Simulation summary

Within DFT-r2SCAN, intermetallic Mg₂RhPt₉ [P4/mmm] is found to have a ⟨q_Bader⟩(Mg) of 1.66 e, a ⟨q_Bader⟩(Rh) of 0.33 e and a ⟨q_Bader⟩(Pt) of -0.41 e.